DFT results

an In0.25Al0.1875Ga0.5625As/Al0.5Ga0.5As0.75P0.25 heterostructure, (001) orientation, at the in-plane lattice constant of GaAs was studied in HSE06 + spin-orbit coupling, where its electron barrier from the first layer into the second equals 0.270 eV, its hole barrier from the first layer into the second equals 0.365 eV, its theoretical first layer's gap equals 1.26 eV and its theoretical second layer's gap equals 1.90 eV.